With r²SCAN, we obtain for Nb6AlMgLiO11 (P21/m) a unit cell volume (40 atoms) of 462.4 Å³.
With AM05, we obtain for LiAg2Ge (Fm-3m) a unit cell volume of 252.2 Å³, a number of formula units Z of 4 and a volume per atom of 15.76 Å³.
Calculations on AlRuFeNb (F-43m) with r²SCAN yield a unit cell volume of 219.5 Å³, a number of formula units Z of 4 and a volume per atom of 13.72 Å³.
With PET-OMAD-S (machine-learned potential), we obtain for Ta3LuO9 (P21/m) a unit cell volume of 322.0 Å³ and a number of formula units Z of 2.
Calculations on Fe5ZrSi3 (P21/m) with r²SCAN yield a unit cell volume of 230.6 Å³ and a number of atoms in the cell of 18.
With HSE, we obtain for SnRh3 (I4/mmm) a unit cell volume (Z = 2) of 119.3 Å³.
With optPBE-vdW, we obtain for Ga2PbBr6 (R3) a unit cell volume (hexagonal axes, 27 atoms) of 944.3 Å³.
Calculations on Hf2GeO6 (C2/c) with GGA-PBE yield a unit cell volume (Z = 4) of 398.5 Å³.